- Rh12Na2Si7 in P-6: DFT-r2SCAN volume of the conventional unit cell 304.1 Å³, number of formula units Z 1
- 3R-molybdenum disulfide in R3m: optB88-vdW volume of the conventional unit cell (hexagonal axes, 9 atoms) 165.5 Å³, volume per atom 18.38 Å³
- In3Na2TiO6 in C2/m: DFT-r2SCAN volume of the conventional unit cell 726.1 Å³, number of formula units Z 4, volume per atom 15.13 Å³
- Al2ZnAgBa in Imm2: DFT-r2SCAN volume of the conventional unit cell (Z = 2) 233.0 Å³, volume per atom 23.30 Å³
- GaInNAs in P3m1: DFT (LDA) volume of the conventional unit cell (Z = 1) 71.79 Å³
- Ga2InZn2 in P4/mbm: DFT-r2SCAN volume of the conventional unit cell 184.3 Å³, number of atoms in the cell 10, volume per atom 18.43 Å³
- Pt2Pd3Mg in P-3m1: DFT-r2SCAN volume of the conventional unit cell 91.66 Å³, number of atoms in the cell 6
- iridium(III) sulfide in Pbcn: DFT-r2SCAN volume of the conventional unit cell (20 atoms) 316.6 Å³
- In3Pd2Pt in P4/mmm: r2SCAN+SOC volume of the conventional unit cell (6 atoms) 105.1 Å³
- Nb3Mn5Co3Ga in P3m1: DFT-HSE06 volume of the conventional unit cell (Z = 1) 146.5 Å³
- nonacobalt octasulfide in Fm-3m: r2SCAN+rVV10 volume of the conventional unit cell (68 atoms) 907.1 Å³
- GaYC in Cmcm: DFT-r2SCAN volume of the conventional unit cell (Z = 4) 192.2 Å³, volume per atom 16.02 Å³